DFT results

## hexagonal SmPdSb (samarium palladium antimonide) in P63/mmc
r2SCAN results
unit cell volume (Z = 2): 142.2 Å³

## orthorhombic Zn2LiNaK2Se4 in C222
LDA results
unit cell volume (20 atoms): 452.6 Å³
volume per atom: 22.63 Å³

## cubic LiAg2Al intermetallic in Fm-3m
r2SCAN results
unit cell volume: 248.3 Å³
number of atoms in the cell: 16

## rhombohedral Pb2GeSn in R-3m
HSE06 results
unit cell volume (hexagonal axes): 843.2 Å³
number of formula units Z: 6
volume per atom: 35.13 Å³

## orthorhombic Pb4CdS2Se3 in Imm2
PBEsol results
unit cell volume: 699.1 Å³
number of atoms in the cell: 20

## K2Hg3Sn2S8 in Aea2
revPBE results
unit cell volume (60 atoms): 1963 Å³

## HfTiInN in P-3m1
r2SCAN results
unit cell volume: 124.7 Å³
number of atoms in the cell: 8
volume per atom: 15.58 Å³

## orthorhombic Sc2WO6 (scandium tungsten oxide) in P21212
r2SCAN results
unit cell volume (18 atoms): 211.3 Å³
volume per atom: 11.74 Å³

## orthorhombic Cd9Li intermetallic in Pmmm
PBEsol results
unit cell volume (10 atoms): 203.1 Å³
volume per atom: 20.31 Å³

## orthorhombic NbIrSi (niobium iridium silicide) in Pnma
r2SCAN results
unit cell volume (Z = 4): 177.6 Å³

## orthorhombic PbSnIn2Au8Sb4 in Cmmm
r2SCAN results
unit cell volume: 748.4 Å³
number of formula units Z: 2

## hexagonal caesium chloride in P63/mmc
r2SCAN results
unit cell volume: 171.3 Å³
number of formula units Z: 2